First-principles data

zinc-blende MgSe, (1 1 0) surface | HSE06, as a correction to r2SCAN+rVV10 | surface HSE06-calculated ionization energy (IE): 6.89 eV | EA (HSE06, most stable surface): 3.22 eV
cubic BaSnO3 [Pm-3m], (100) surface | HSE06, as a correction to r2SCAN+rVV10 (remark: from the mean of two faces 2.0 eV apart) | surface HSE06-calculated ionization energy (IE): 5.68 eV | EA (HSE06, most stable surface): 3.03 eV [lab value: BaSnO3 (Pm-3m): surface ionisation energy 7.01 eV, surface electron affinity 3.91 eV]